First-principles data

Pd4CuGaP in P4/mmm by r2SCAN meta-GGA -> cell volume V 100.6 Å³, number of formula units Z 1
h-MnScO3 by r²SCAN+U -> volume of the conventional unit cell (30 atoms) 330.0 Å³, volume per atom 11.00 Å³